Simulation summary

ZnF$_{2}$ (110) on top of TmNiSb (110); r²SCAN+rVV10; work of separation 1.18 J/m²; shortest distance across the interface 2.17 Å; interface dipole Δ 1.39 eV
Ag3SbSe2S2 (C2); r²SCAN + spin-orbit coupling (remark: The undoped crystal's own electrons and holes change the coefficient by 10 μV/K or more up to 10¹⁸ per cm³ at 600 K and up to 10¹⁹ at 900 K, and the second set's often at heavier doping and lower temperature too. Those values, of which some even have their sign reversed, hang on the gap, and on giving electrons and holes the same relaxation time. r2SCAN usually makes a gap too narrow. HSE06 gives these bands a gap of 1.07 eV); σ/τ (undoped, best-conducting axis, 300 K) 3.8e-05 ×10¹⁸ per Ω m s; σ/τ (undoped, best-conducting axis, 600 K) 0.023 ×10¹⁸ per Ω m s; σ/τ (undoped, best-conducting axis, 900 K) 0.26 ×10¹⁸ per Ω m s; undoped σ/τ along the second-best conducting axis at 300 K 1.9e-05 ×10¹⁸ per Ω m s; undoped σ/τ along the second-best conducting axis at 600 K 0.014 ×10¹⁸ per Ω m s; undoped σ/τ along the second-best conducting axis at 900 K 0.18 ×10¹⁸ per Ω m s
Ag2ZnSnS3 (I-42m); r²SCAN+rVV10; net magnetization 0.00 μ_B/atom
La3Ag11 (Immm); r2SCAN meta-GGA; shear modulus 19.7 GPa; elastic modulus 54.5 GPa; Poisson's ratio ν 0.38; ρ 8.59 g/cm^3; bulk modulus of elasticity 76.8 GPa; universal anisotropic index 0.10
LiYb$_{2}$YSeS$_{3}$ (Pnma); r2SCAN meta-GGA; ΔH$_{f}$ -2.24 eV/atom
RbLaPd$_{2}$H$_{6}$ (C2/c); r2SCAN meta-GGA; conduction-band density-of-states effective mass 2.7 m0; conduction-band effective DOS at 300 K 1.1e+20 per cm³; energy separation between the two lowest conduction bands 0.17 eV; effective mass of holes 1.9 m0; hole density-of-states effective mass 5.5 m0; effective density of states at the valence band edge at 300 K 3.3e+20 per cm³
KNiF$_{5}$ (P2$_{1}$2$_{1}$2$_{1}$); r2SCAN meta-GGA; shear modulus 15 GPa; elastic modulus 37 GPa
columbite-type zinc metavanadate, H$_{i}$ defect, Δμ at the growth limit of lowest defect ΔH$_{f}$; r²SCAN with HSE06 band edges; formation energy (E$_{F}$ = E$_{g}$/2) -0.43 eV
Rb2Na(CO3)2 (R-3m); r2SCAN meta-GGA; abs(C$_{Q}$) for O 6.02 MHz; highest pure quadrupole resonance frequency of oxygen 1.77 MHz
Bi$_{3}$O$_{2}$F$_{5}$ (Pnma); r2SCAN meta-GGA; occupation n_2p per F atom 5.6; normalized first moment of the occupied F 2p projected density of states about the VBM -3.10 eV
Ba$_{2}$Pt$_{2}$Ga$_{3}$Sn (Cm); r2SCAN meta-GGA; shear modulus 23.9 GPa; elastic modulus 63.4 GPa; Poisson's ratio ν 0.33; ρ 8.33 g/cm^3; bulk modulus of elasticity 58.6 GPa; universal anisotropic index 1.0
LaAu2ZnAl (I-4m2), (100) surface, 8.4 Å film; r²SCAN+SOC (remark: doubtful: it includes the strain energy of another functional's geometry); surface energy 1.20 J/m²
SmAuSn (P6$_{3}$mc), free carriers (electrons); r²SCAN + spin-orbit coupling (remark: The undoped crystal's own electrons and holes change the coefficient by 10 μV/K or more up to 10²¹ per cm³ at 300 K, up to 10²¹ at 600 K and up to 10²¹ at 900 K, and the second set's often at heavier doping and lower temperature too. Those values hang on the overlap, and on giving electrons and holes the same relaxation time. r2SCAN can close a real gap. In the DFT code and without spin-orbit coupling, HSE06 gives these bands no gap); thermopower at 900 K for a doping level of 1e+18 cm⁻³ -17 μV/K; thermopower at 900 K for a doping level of 1e+19 cm⁻³ -18 μV/K; thermopower at 900 K for a doping level of 1e+20 cm⁻³ -25 μV/K; thermopower at 900 K for a doping level of 1e+21 cm⁻³ -60 μV/K
CsAuO (I4/mmm), calculated at 300 K; r²SCAN+rVV10; wavenumber below which modes carry 50% of the heat in a polycrystal with 100 nm grains 32 cm-1; wavenumber below which modes carry 90% of the heat in a polycrystal with 100 nm grains 66 cm-1
Ti$_{3}$O$_{3}$N$_{2}$ (Cmcm); r2SCAN meta-GGA; per-axis rms displacement of Ti atoms from equilibrium at 298 K 0.063 Å; per-axis rms displacement of O atoms from equilibrium at 298 K 0.081 Å; per-axis rms displacement of N atoms from equilibrium at 298 K 0.064 Å
MgMnIr$_{2}$ (P4/mmm); r2SCAN meta-GGA; DOS(E$_{F}$) (with SOC) 0.46 per eV per atom; cohesive energy with SOC 4.81 eV/atom